* Ce2SiO4Se (Pbcm): r2SCAN+U average net Bader charge per Ce atom 2.13 e, average net Bader charge per Si atom 3.30 e, average net Bader charge per O atom -1.57 e, average net Bader charge per Se atom -1.25 e
* TlOs(PO4)2 (P-3): r2SCAN average net Bader charge per Tl atom 0.88 e, average net Bader charge per Os atom 2.54 e, average net Bader charge per P atom 3.87 e, average net Bader charge per O atom -1.40 e
* SrIr3 (R-3m): r2SCAN average net Bader charge per Sr atom 1.36 e, average net Bader charge per Ir atom -0.45 e
* Bi14O20(SO4) (Cm): r2SCAN average net Bader charge per Bi atom 1.93 e, average net Bader charge per S atom 4.03 e, average net Bader charge per O atom -1.29 e
* SmCuTeS (Pbca): r2SCAN average net Bader charge per Sm atom 1.86 e, average net Bader charge per Cu atom 0.20 e, average net Bader charge per Te atom -0.80 e, average net Bader charge per S atom -1.27 e
* ScPd5Al2 (I4/mmm): r2SCAN average net Bader charge per Sc atom 1.67 e, average net Bader charge per Pd atom -1.11 e, average net Bader charge per Al atom 1.95 e
* Sr5Si6 (Cmmm): r2SCAN average net Bader charge per Sr atom 1.29 e, average net Bader charge per Si atom -1.07 e
* BiGaCl4 (C2/c): r2SCAN+rVV10 average net Bader charge per Bi atom 1.74 e, average net Bader charge per Ga atom 0.76 e, average net Bader charge per Cl atom -0.62 e
* Cs3Ba2NpSe6 (C2/m): r2SCAN+rVV10 average net Bader charge per Cs atom 0.77 e, average net Bader charge per Ba atom 1.44 e, average net Bader charge per Np atom 1.92 e, average net Bader charge per Se atom -1.19 e
* Co3Ga (Immm): r2SCAN average net Bader charge per Co atom -0.07 e, average net Bader charge per Ga atom 0.21 e
* Mn2PS6 (P-31m): r2SCAN+rVV10 average net Bader charge per Mn atom 1.29 e, average net Bader charge per P atom 1.06 e, average net Bader charge per S atom -0.61 e
* KSnCl3 (Pnma): r2SCAN+rVV10 average net Bader charge per K atom 0.87 e, average net Bader charge per Sn atom 1.28 e, average net Bader charge per Cl atom -0.72 e
* Ni2AlSi (P63/mmc): r2SCAN average net Bader charge per Ni atom -1.17 e, average net Bader charge per Al atom 2.05 e, average net Bader charge per Si atom 0.28 e
* MgAu4Ga (Cmmm): r2SCAN average net Bader charge per Mg atom 1.65 e, average net Bader charge per Au atom -0.59 e, average net Bader charge per Ga atom 0.71 e
* InHfF6 (Fm-3m): r2SCAN average net Bader charge per In atom 1.71 e, average net Bader charge per Hf atom 2.92 e, average net Bader charge per F atom -0.77 e
* ThCu2 (P6/mmm): r2SCAN average net Bader charge per Th atom 1.54 e, average net Bader charge per Cu atom -0.77 e
* La4GeBi2Se (P2/m): r2SCAN+rVV10 average net Bader charge per La atom 1.56 e, average net Bader charge per Ge atom -1.82 e, average net Bader charge per Bi atom -1.51 e, average net Bader charge per Se atom -1.40 e
* Cs3Sc3NpS8 (R-3m): r2SCAN+rVV10 average net Bader charge per Cs atom 0.80 e, average net Bader charge per Sc atom 1.89 e, average net Bader charge per Np atom 2.03 e, average net Bader charge per S atom -1.26 e
* Li2Sr3 (P42/mnm): r2SCAN average net Bader charge per Sr atom 0.65 e
* Pd6PtSn12 (R-3): r2SCAN average net Bader charge per Pd atom -0.85 e, average net Bader charge per Pt atom -1.15 e, average net Bader charge per Sn atom 0.52 e
* Ir4ZnB3 (Pmmm): r2SCAN average net Bader charge per Ir atom -0.37 e, average net Bader charge per Zn atom 0.61 e, average net Bader charge per B atom 0.29 e
* Sr2Ni3CuSn4 (P-4m2): r2SCAN average net Bader charge per Sr atom 1.38 e, average net Bader charge per Ni atom -0.58 e, average net Bader charge per Cu atom -0.35 e, average net Bader charge per Sn atom -0.17 e
* V15MoFe4 (P4/mmm): r2SCAN average net Bader charge per V atom 0.35 e, average net Bader charge per Mo atom -1.02 e, average net Bader charge per Fe atom -1.07 e
* Ta2NbP (Cmcm): r2SCAN average net Bader charge per Ta atom 0.51 e, average net Bader charge per Nb atom 0.73 e, average net Bader charge per P atom -1.75 e